Calculated properties

| crystal | space group | theory | remark | most imaginary phonon frequency [cm-1] |
|---|---|---|---|---|
| ordered HgTe0.75S0.25 | No. 115 | r2SCAN+rVV10 | has imaginary modes | -14 |